D022 vanadium trialuminide | DFT (PBEsol) | volume of the conventional unit cell (Z = 2): 115.4 Å³
monoclinic Cu4SnPbTe6 [Cm, no. 8] | hybrid DFT (HSE06) | cell volume V (24 atoms): 706.7 Å³
monoclinic Nb4GeAs3 [C2, no. 5] | DFT (r2SCAN) | unit-cell volume (16 atoms): 282.7 Å³
NiSe4 [P21] | r2SCAN+rVV10 | cell volume V: 1759 Å³ | number of atoms in the cell: 80
monoclinic Na3MgVO5 [C2/m, no. 12] | DFT (r2SCAN) | unit cell volume (40 atoms): 419.6 Å³
orthorhombic Ru2Cl3I3 [Amm2, no. 38] | rev-vdW-DF2 | conventional cell volume: 437.3 Å³ | number of formula units Z: 2 | volume per atom: 27.33 Å³
Li3Co4Ni2Ge3 [Imm2] | HISS | volume of the unit cell: 250.0 Å³ | number of formula units Z: 2
tetragonal MnFe2Co3 [P4/mmm, no. 123] | DFT (PBE) | unit cell volume (Z = 1): 65.55 Å³ | volume per atom: 10.93 Å³
FeNiP [P-62m] | DFT (r2SCAN) | cell volume: 98.64 Å³ | number of formula units Z: 3
triclinic Ca7AuNb8F48 [P-1, no. 2] | DFT (r2SCAN) | unit-cell volume: 1180 Å³ | number of atoms in the cell: 64
Zn2Nb2Te5 [Cm] | r2SCAN+rVV10 | conventional cell volume: 1935 Å³ | number of formula units Z: 8
MnFe2Pd2Ni7 [P4mm] | DFT (PBEsol) | conventional cell volume (Z = 1): 137.9 Å³